First-principles data

orthorhombic Cu2 Ge1 O5 Pd1 (Cmc2_1, no. 36) / r2SCAN meta-GGA / ΔH_f: -1.04 eV/atom
orthorhombic Ag5 Al2 Ga1 (Pbam, no. 55) / r2SCAN meta-GGA / ΔH_f: 0.01 eV/atom
tetragonal Hf1 La1 Ni1 (P4/nmm, no. 129) / r²SCAN+rVV10 / ΔH_f: -0.30 eV/atom
Sr2FeTiO6 (P4/mmm) / r²SCAN+U / ΔH_f: -2.84 eV/atom
monoclinic Be1 Br4 Li1 Rb1 (P2_1/m, no. 11) / r²SCAN+rVV10 / ΔH_f: -1.57 eV/atom
orthorhombic Hg3 S1 Se1 Te1 (Imm2, no. 44) / rev-vdW-DF2 / ΔH_f: -0.11 eV/atom
triclinic C14H20CoN8O8 (P-1, no. 2) / r²SCAN+rVV10 / ΔH_f: -0.35 eV/atom
tetragonal Al1 In1 S2 (I-4m2, no. 119) / rev-vdW-DF2 / ΔH_f: -0.83 eV/atom